formula & symmetry & method & remark & result \\
\hline
lithium titanium nitride Li2TiN2 & P42/nmc & r2SCAN & - & magnetic moment per formula unit 0.00 μB \\
rubidium titanium nitride Rb3Ti8N12 & P-3m1 & r2SCAN & - & net moment 0.00 μB per formula unit \\
Ba-Sr-Zn compound BaSrZn & I4mm & PBE & - & magnetic moment 0.00 μB per formula unit \\
YbAlO3 & Pnma & r2SCAN & the magnetic order is undecided & magnetic moment 1.0 μB/formula unit \\